{"compound": "2H-CuAlO2", "system": "copper on the aluminum site (Cu_Al)", "method": "HSE", "remark": "further charges may be stable", "transition level above valence band (0/-1) [eV]": 0.61, "transition level below conduction band (0/-1) [eV]": 2.89, "transition level above valence band (-1/-2) [eV]": 3.18, "transition level below conduction band (-1/-2) [eV]": 0.31}
{"compound": "K3AlAs2", "space_group": "P-1", "method": "r²SCAN+rVV10", "elastic constant (C44) [GPa]": 11.0, "elastic constant (C55) [GPa]": 12.2, "elastic constant (C66) [GPa]": 8.7, "elastic constant (C14) [GPa]": -1.7, "elastic constant (C15) [GPa]": 0.2, "elastic constant (C16) [GPa]": -4.9}
{"compound": "Hf2ZrTa3Cr6", "space_group": "Cmmm", "method": "GGA-PBEsol", "lowest optical phonon at the zone centre (negative if imaginary) [cm⁻¹]": 92.97}
{"compound": "Ba2HfS4(001) on CsCuO(100)", "method": "r²SCAN+rVV10", "work of separation [J/m²]": 0.57, "shortest distance across [Å]": 2.43, "interface dipole [eV]": 0.57}